Computed values

DFT-r2SCAN run on CsBiMo2O8 (cesium bismuth molybdate) (P-3m1) finished: cell volume V = 264.4 Å³, number of formula units Z = 1
rev-vdW-DF2 run on POCl (P4/nmm) finished: cell volume V = 86.99 Å³, number of formula units Z = 2